Crystal & Symmetry & System & Functional & Remark & Pairwise interaction energy ΔE$_{int}$ (positive = repulsive) [eV] \\
\hline
triclinic AlGa$_5$MgN$_2$P$_5$ & P1 & middle pair & r2SCAN & doubtful & -0.976 \\